First-principles data

According to r²SCAN, MnCr3Hf2 (#12) has a DOS at the Fermi level (SOC included) of 0.71 per eV per atom and a binding energy per atom relative to free atoms (SOC included) of 4.28 eV per atom.
According to r²SCAN, Au2Y6N (#14) has a DOS at the Fermi level (SOC included) of 0.70 per eV per atom.
According to r²SCAN, Ir5Sc2Si3 (#36) has a DOS at the Fermi level (SOC included) of 0.22 per eV per atom and a binding energy per atom relative to free atoms (SOC included) of 6.34 eV per atom.
At the r²SCAN level, ReFeP (Pnma) shows a DOS at the Fermi level (SOC included) of 0.29 per eV per atom.
According to r²SCAN, Rh12Hf3Sc (#123) has a DOS at the Fermi level (SOC included) of 0.87 per eV per atom and a binding energy per atom relative to free atoms (SOC included) of 6.06 eV per atom.
At the r²SCAN level, IrSrSi2 (#63) shows a DOS at the Fermi level (SOC included) of 0.41 per eV per atom.
According to r²SCAN, Ir2Fe (#164) has a DOS at the Fermi level (SOC included) of 1.10 per eV per atom and a binding energy per atom relative to free atoms (SOC included) of 5.85 eV per atom.
According to r²SCAN, Hf3Zr2Sn (Cmmm) has a DOS at the Fermi level (SOC included) of 0.66 per eV per atom.